DFT (r2SCAN) predicts that monoclinic PuCdO4 [C2/m] has a unit cell volume of 149.2 Å³ and a number of formula units Z of 2.
r²SCAN+rVV10 gives monoclinic palladium(III) chloride [C2/c] a volume of the unit cell (Z = 8) of 708.2 Å³.
DFT (r2SCAN) gives trigonal Pt2MgCaGe2 [P-3m1] a cell volume V (Z = 1) of 113.0 Å³.
DFT-PBE predicts that LaSn [Cmcm] has a cell volume (8 atoms) of 258.7 Å³.
SOGGA predicts that Ti4Rh4Sb3As [P-43m] has a volume of the unit cell of 215.1 Å³ and a number of formula units Z of 1.
DFT (r2SCAN) predicts that PtAu2Al6 [P-3m1] has a unit cell volume (Z = 1) of 160.2 Å³.
optB88-vdW gives triclinic AlTlZnSeTe3 [P1] a volume of the unit cell of 223.8 Å³, a number of formula units Z of 1 and a volume per atom of 31.96 Å³.
DFT (r2SCAN) gives BaSr2ZnSi2O8 [P-3m1] a unit cell volume (Z = 1) of 184.6 Å³.
DFT-PBEsol gives tetragonal LiAuMn [I4mm] a unit-cell volume of 89.14 Å³, a number of atoms in the cell of 6 and a volume per atom of 14.86 Å³.
DFT (LDA) predicts that Ba2CaScTi2O9 [P-3m1] has a volume of the unit cell (Z = 1) of 184.9 Å³.
DFT-PBEsol predicts that tetragonal RhPd [P4/mmm] has a volume of the unit cell (Z = 1) of 28.12 Å³.
hybrid DFT (HSE06) gives elpasolite Cs2NaLuBr6 [Fm-3m] a unit cell volume (Z = 4) of 1469 Å³.
SevenNet-l3i5 (machine-learned potential) predicts that hexagonal close-packed nickel has a unit cell volume of 21.64 Å³ and a number of atoms in the cell of 2.
DFT-PBEsol predicts that rhombohedral Y2PTe [R-3m] has a unit cell volume (hexagonal axes, 12 atoms) of 299.0 Å³ and a volume per atom of 24.92 Å³.
DFT-PBEsol gives hexagonal NiRhNb [P63/mmc] a conventional cell volume (6 atoms) of 82.03 Å³.
SCAN+rVV10 gives Ag3Au3O4 [R-3m] a volume of the unit cell (hexagonal axes, 30 atoms) of 478.4 Å³ and a volume per atom of 15.95 Å³.
r²SCAN+rVV10 predicts that trigonal V3AgSe6 [P-31m] has a unit cell volume (Z = 1) of 210.8 Å³.
DFT (LDA) gives antiperovskite Y3TlC [Pm-3m] a unit cell volume of 112.3 Å³ and a number of atoms in the cell of 5.
r²SCAN+U gives Cu3WO5 [Pm] a unit cell volume of 924.5 Å³ and a number of atoms in the cell of 72.
rev-vdW-DF2 predicts that monoclinic GST225 [Cm] has a volume of the conventional unit cell of 587.0 Å³ and a number of atoms in the cell of 18.
PBE+D3(BJ) predicts that orthorhombic tellurium [Cmmm] has a unit-cell volume (2 atoms) of 62.48 Å³ and a volume per atom of 31.24 Å³.
DFT (r2SCAN) gives hexagonal YbLiSb [P-62m] a unit cell volume (9 atoms) of 217.6 Å³.
DFT-PBEsol gives β-molybdenum digermanide [I4/mmm] a unit cell volume of 89.13 Å³ and a number of atoms in the cell of 6.
hybrid DFT (HSE06) gives monoclinic TiHf11N16 [Pm] a conventional cell volume of 332.9 Å³ and a number of formula units Z of 1.